Computed values

compound	symmetry	theory	result
orthorhombic (NO2)IrF6	Cmmm	DFT-HSE06	calculated band gap 2.08 eV
tetragonal VRu2Zn	P4/mmm	PET-MAD-S 1.6 (machine-learned potential)	lowest optical phonon at the zone centre (negative if imaginary) 124.7 cm⁻¹